First-principles data

| compound | symmetry | system | functional | remark | result |
|---|---|---|---|---|---|
| ytterbium palladium gold silicide (YbPdAuSi2) | I-4m2 | - | r²SCAN | - | ε_2^inter(3 eV) 8.7; ε_2^inter(5 eV) 7.9 |
| lithium bismuth palladium oxide (Li8Bi2PdO10) | C2/m | - | r²SCAN | - | first-order pressure coefficient of the electronic gap 40.9 meV/GPa; theoretical volume deformation potential of the band gap a_V -3.32 eV; theoretical direct-gap volume deformation potential a_V -3.76 eV; bulk modulus −V(∂P/∂V) 81.1 GPa |
| rubidium rhenium oxide (RbReO4) | I4_1/a | - | r²SCAN | - | highest polar LO phonon frequency 970 1/cm |
| Sr2SnO4 | Cmce | at 5 GPa | rigid-ion Morse (force field) | doubtful | softest optical mode frequency at q = 0 (negative if unstable) -85.27 1/cm |
| Cr2MnRu | Pmmm | - | r²SCAN | - | plasma frequency 3.68 eV; RMS Fermi velocity 3.35 ×10⁵ m/s; electrical resistivity times electron MFP 14.5 ×10⁻¹⁶ Ω m²; minimum plasma frequency 3.52 eV; ω_p,max 3.91 eV; figure of merit ρλ along the optimal transport axis 12.3 ×10⁻¹⁶ Ω m² |
| Ti3Ni4Al | P4/mmm | - | r²SCAN | - | ε_2^inter(3 eV) 18; ε_2^inter(5 eV) 8.0 |
| stannite SnHgCu2Se4 | - | electron carriers | r²SCAN with spin–orbit coupling | The undoped crystal's own electrons and holes change the coefficient by 10 μV/K or more up to 10¹⁸ per cm³ at 300 K, up to 10¹⁹ at 600 K and up to 10²⁰ at 900 K, and the second set's often at heavier doping and lower temperature too. Those values hang on the gap, and on giving electrons and holes the same relaxation time. r2SCAN can close a real gap | Seebeck coefficient α for a doping density of 1e+18/cm³ at 900 K -74 uV/K; Seebeck coefficient α for a doping density of 1e+19/cm³ at 900 K -87 uV/K; Seebeck coefficient α for a doping density of 1e+20/cm³ at 900 K -126 uV/K |
| Ti-In-Bi compound Ti12In3Bi | Pmmm | - | r²SCAN | - | average volume of titanium atoms by Bader partitioning 15.3 Å3; average volume of indium atoms by Bader partitioning 27.7 Å3; average volume of bismuth atoms by Bader partitioning 30.6 Å3 |